First-principles data

r²SCAN + spin-orbit coupling predicts that RhPt6Au (P4/mmm) has a magnetic anisotropy field of 37 T, a magnetic hardness parameter of 7.69, a bound on the energy product of 20 kJ/m³ and a spin magnetisation of 0.31 T.